Computed values

* Mg3ZnO4 (space group Cm): GGA-PBE mixing enthalpy with respect to P63mc ZnO and P63mc MgO -4.769 meV per atom